Task: estimate the SevenNet-l3i5 (machine-learned potential) result for SrPbHf2O6 (Cm, no. 8).
Answer: unit cell volume (20 atoms) 310.8 Å³

Task: estimate the r²SCAN result for SrRuO3 (I4/mcm, no. 140).
Answer: unit cell volume 243.8 Å³ and number of atoms in the cell 20

Q: What does r²SCAN give for TiZrSn2As2 (P4mm, no. 99)?
A: The unit cell volume is 125.1 Å³, the number of formula units Z is 1 and the volume per atom is 20.85 Å³.

Task: estimate the PBE+D3(BJ) result for Hf2TaS5Se (P3m1, no. 156).
Answer: unit cell volume (Z = 1) 188.0 Å³

Task: estimate the r2SCAN+rVV10 result for YAgTe2 (P-421m, no. 113).
Answer: unit cell volume (8 atoms) 235.0 Å³ and volume per atom 29.37 Å³

Q: What does r²SCAN give for HfNb4Mo (P-3m1, no. 164)?
A: The unit cell volume is 108.4 Å³ and the number of atoms in the cell is 6.

Q: What does SevenNet-l3i5 (machine-learned potential) give for PtPd2 (P-3m1, no. 164)?
A: The unit cell volume (Z = 1) is 46.58 Å³ and the volume per atom is 15.53 Å³.

Task: estimate the Vashishta (force field) result for zinc-blende InP.
Answer: unit cell volume (8 atoms) 202.1 Å³

Q: What does HSE give for Na2InGaTe4 (Pmm2, no. 25)?
A: The unit cell volume is 289.9 Å³ and the number of formula units Z is 1.

Q: What does r2SCAN+rVV10 give for Cs3AgSe (P21/m, no. 11)?
A: The unit cell volume is 423.5 Å³ and the number of formula units Z is 2.

Task: estimate the r2SCAN+U result for ScWO3 (R3c).
Answer: unit cell volume (hexagonal axes) 357.9 Å³, number of formula units Z 6 and volume per atom 11.93 Å³

Q: What does optB88-vdW give for tetragonal BaO2?
A: The unit cell volume (6 atoms) is 101.8 Å³.